With r2SCAN, we obtain for CoSi (P21/c) an EFG tensor eigenvalue Vzz for Co of -1.78 ×10²¹ V/m², a η of the EFG at Co of 0.10, a magnitude of the Co quadrupole coupling constant of 18.1 MHz, a highest ν_NQR(Co) of 3.87 MHz, an EFG tensor eigenvalue Vzz for Si of 2.39 ×10²¹ V/m² and a η of the EFG at Si of 0.62.
Calculations on monoclinic Y₄Zr₂In₃N₃ (C2/c) with r2SCAN yield an EFG tensor eigenvalue Vzz for Zr of 4.23 ×10²¹ V/m², a η of the EFG at Zr of 0.26, a magnitude of the Zr quadrupole coupling constant of 18.0 MHz and a highest ν_NQR(Zr) of 5.32 MHz.
With r2SCAN, we obtain for rhombohedral Y₂Ni₁₇ (R-3m) an EFG tensor eigenvalue Vzz for Y of 2.67 ×10²¹ V/m² and a η of the EFG at Y of 0.00.
Calculations on orthorhombic Sr₄Zn₃In (Pmm2) with r2SCAN yield an EFG tensor eigenvalue Vzz for In of -9.57 ×10²¹ V/m², a η of the EFG at In of 0.78, a magnitude of the In quadrupole coupling constant of 179 MHz and a highest ν_NQR(In) of 28.3 MHz.
With r2SCAN+rVV10, we obtain for orthorhombic SbN₂H₆F₅ (Pnma) an EFG tensor eigenvalue Vzz for Sb of -33.9 ×10²¹ V/m², a η of the EFG at Sb of 0.10, a magnitude of the Sb quadrupole coupling constant of 446 MHz, a highest ν_NQR(Sb) of 133 MHz, an EFG tensor eigenvalue Vzz for N of 8.52 ×10²¹ V/m² and a η of the EFG at N of 0.14.
Calculations on rhombohedral MnSnS₂ (R-3m) with r2SCAN yield an EFG tensor eigenvalue Vzz for Mn of -0.11 ×10²¹ V/m², a η of the EFG at Mn of 0.00, a magnitude of the Mn quadrupole coupling constant of 0.860 MHz, a highest ν_NQR(Mn) of 0.258 MHz, an EFG tensor eigenvalue Vzz for Sn of 10.1 ×10²¹ V/m² and a η of the EFG at Sn of 0.00.
Calculations on trigonal CaMgZn₂Ga₂ (P-3m1) with r2SCAN yield an EFG tensor eigenvalue Vzz for Ga of 9.20 ×10²¹ V/m², a η of the EFG at Ga of 0.00, a magnitude of the Ga quadrupole coupling constant of 38.0 MHz and a highest ν_NQR(Ga) of 19.0 MHz.
Calculations on trigonal LaCrIrO₆ (P-31c) with r2SCAN+U yield an EFG tensor eigenvalue Vzz for La of -7.47 ×10²¹ V/m², a η of the EFG at La of 0.00, a magnitude of the La quadrupole coupling constant of 37.2 MHz, a highest ν_NQR(La) of 7.97 MHz, an EFG tensor eigenvalue Vzz for Cr of 0.56 ×10²¹ V/m² and a η of the EFG at Cr of 0.00.